SrMn3O6 [Cc] was studied in r2SCAN+U, where its energy above hull equals 77 meV/atom and its density equals 4.74 g/cm³.
Within r2SCAN meta-GGA, B19 TiPt [Pmma] is found to have a density of 13 g/cm³.
BaSc2F8 [C2/m] was studied in r2SCAN meta-GGA (remark: without LO-TO splitting), where its top optical phonon equals 486 cm⁻¹.
ZrIn2 [I4_1/amd] was studied in r2SCAN meta-GGA, where its resistivity at 300 K equals 23.8 μΩ cm.
Within r2SCAN+U, Mn2Ti2O7 [C2/m] is found to have an effective density of valence states at 300 K of 3.9e+19 per cm³, a distance to the next valence band of its spin of 0.48 eV and a distance to the valence top of the other spin of 1.55 eV.
Within rSCAN, V3Co2Pt [P4/mmm] is found to have a density of states within about 0.2 eV of the Fermi level of 1.062 states/eV per atom.
Interstitial K in monoclinic ZrO2 [P21/c] was studied in HSE06 hybrid DFT (remark: further charges may be stable), where its zero phonon line (hole capture at charge 0) equals 4.80 eV, its relaxation energy (hole capture at charge 0) equals 0.68 eV, its emission peak if radiative (hole capture at charge 0) equals 4.12 eV and its emission width at 300 K (hole capture at charge 0) equals 0.56 eV.
Within HSE06 hybrid DFT, Si→B substitution at the IrSi(001)/Si(111) junction interface (1.3 × 10¹⁴ atoms per square centimeter) (remark: another sort of site lies lower; the contact is strongly strained; an idealized interface; the same calculation in r2SCAN failed its lab check) is found to have a segregation energy (from the interior of Si) of -0.60 eV, a segregation energy (from the interior of IrSi) of -1.50 eV and a partition energy (inside IrSi less inside Si) of 0.90 eV.